## CaHfCl$_6$ (space group No. 163)
r2SCAN+rVV10 results
spin-orbit-corrected cohesive energy E$_{coh}$: 4.44 eV atom⁻¹

## RbIrS$_2$ (space group No. 160)
r2SCAN results
spin-orbit-corrected cohesive energy E$_{coh}$: 4.08 eV atom⁻¹

## Zn$_2$PtO$_4$ (space group No. 74)
r2SCAN results
spin-orbit-corrected cohesive energy E$_{coh}$: 4.01 eV atom⁻¹

## MgSc$_2$HfN$_4$ (space group No. 10)
r2SCAN results
spin-orbit-corrected cohesive energy E$_{coh}$: 6.26 eV atom⁻¹